Computed values

At the r²SCAN level, monoclinic Sr2AcNbO6 (space group P21/c, monoclinic) shows an E_above_hull of 41 meV per atom, an atomisation energy per atom of 6.31 eV/atom, a mass density of 6.31 g/cm3 and a ΔH_f (incl. SOC) of -3.246 eV/atom. According to MACE-MPA-0 (machine-learned potential), tetragonal CsCa4P2As (space group P4/mmm, tetragonal) has an elastic tensor component C44 of 1.45 GPa and a VRH Poisson's ratio of 0.341. At the MACE-MPA-0 (machine-learned potential) level, PdCu (space group Pmmn) (on the lattice of PdAg) shows an arithmetic mean of the Voigt and Reuss shear moduli of 21.30 GPa, an E_VRH of 55.32 GPa, a VRH Poisson's ratio of 0.299, a speed of sound (longitudinal, polycrystalline) of 2.955 km s⁻¹, a polycrystalline transverse sound velocity of 1.583 km s⁻¹ and a Θ_D (elastic) of 206.3 K. At the r2SCAN+rVV10 level, rhombohedral K2PbNp3S8 (space group R3m, rhombohedral) shows a basal-plane hole effective mass of 15 m_0 and a c-axis hole effective mass of 27 m_0. According to r2SCAN+rVV10 shifted to the HSE06 gap, rhombohedral NaBa3NbS6 (space group R-3c, rhombohedral) has a RI (long-wavelength limit) of 2.61, a high-frequency dielectric constant ε_∞ of 6.80, a RI at 589 nm of 3.39, a Δn (long-wavelength limit) of 0.046, a birefringence at 589 nm of 0.131 and a direct absorption edge (α = 1 μm⁻¹) of 1.84 eV. At the r2SCAN+rVV10 level, the (010) surface plane of monoclinic Ba8PdO2 (space group C2/m, monoclinic) (top layer 2 Ba, then Ba4PdO2) shows an electron work function of 2.3 eV. According to r2SCAN+D3(BJ), monoclinic TlBiS (space group C2/m, monoclinic) (remark: doubtful) has an average distance from the Tl site to its 4 nearest neighbors of 3.063 Å. At the r²SCAN level, Li4PaSe4 (space group C2/m) shows a DOS effective mass m_d* of the conduction band of 12 m_0, a 300 K effective density of conduction-band states N_C of 1.1e+21 per cm³, an energy offset of the next same-spin conduction band of 0.15 eV, a m*_DOS,h of 24 m_0, a valence band effective density of states N_v at 300 K of 3e+21 per cm³ and an energy separation to the next valence band of the same spin of 1.67 eV. At the WC level, rhombohedral NaLuPo2 (space group R-3m, rhombohedral) (uniaxial [11-20] strain of +2.4%) shows a calculated E_g of 0.9 eV. According to r2SCAN with spin–orbit coupling, orthorhombic Ag2PdCl4 (space group Cmce, orthorhombic) (remark: The undoped crystal's own electrons and holes change the coefficient by 10 μV/K or more up to 10¹⁸ per cm³ at 900 K, and the second set's often at heavier doping and lower temperature too. Those values hang on the gap, and on giving electrons and holes the same relaxation time. r2SCAN usually makes a gap too narrow. HSE06 gives these bands a gap of 2.32 eV) has an undoped a-axis Seebeck coefficient at 600 K of 788 μV K⁻¹, an undoped a-axis Seebeck coefficient at 900 K of 602 μV K⁻¹, an intrinsic S_bb(600 K) of 719 μV K⁻¹, an intrinsic S_bb(900 K) of 581 μV K⁻¹, an intrinsic c-axis thermopower at 600 K of 704 μV K⁻¹ and an intrinsic c-axis thermopower at 900 K of 568 μV K⁻¹. At the r²SCAN level, tetragonal Ca2YAg (space group P4mm, tetragonal) shows a magnetization M of 0.2 μB/atom. At the GGA-PBEsol level, hexagonal VCuO2 (space group P63/mmc, hexagonal) (using the ScCuO2 cell parameters) shows a D(E) averaged from about 0.2 eV below to about 0.2 eV above E_F of 1.111 states/eV per atom and a spin polarisation of the electronic states near the Fermi level of 100 %.